{"formula": "Ba2GaSi5In2", "sg": "Amm2", "xc": "WC", "remark": "doubtful: it includes the strain energy of another functional's geometry", "mixing energy relative to BaGa3In and BaSi3In in the I4mm structure [meV per atom]": 11.00}